compound  symmetry  functional  result
calcite-type titanium(III) borate  -  TPSS  net moment per formula unit 1.0 μB
perovskite SrTaO2N  I4/mcm  r2SCAN  total spin moment 0.00 μB/formula unit
Ni2AlSi  P63/mmc  r2SCAN  total magnetization 0.00 μB per formula unit
alpha-Mg2P2O7  P21/c  r2SCAN  total magnetic moment 0.00 μB/formula unit
Al6As4O15  C2221, orthorhombic  r2SCAN  total magnetic moment 0.00 μB/formula unit
3R-NbS2  R3m  r²SCAN+rVV10  magnetic moment per formula unit 0.00 μB
KBaCu2S4  Amm2, orthorhombic  r2SCAN  magnetic moment per formula unit 0.00 μB
Ba4Al6O12(O2)  R3m, rhombohedral  r2SCAN  magnetic moment per formula unit 0.00 μB
WReB4  P-6m2  r2SCAN  net magnetic moment 0.00 μB per formula unit
CaSbCl6  C2/m, monoclinic  r²SCAN+rVV10  magnetic moment per formula unit 0.00 μB
TiVS2  P-6m2, hexagonal  r2SCAN  net moment 0.00 μB/formula unit
BaBiI  P4/nmm, tetragonal  r²SCAN+rVV10  net moment m per formula unit 0.00 μ_B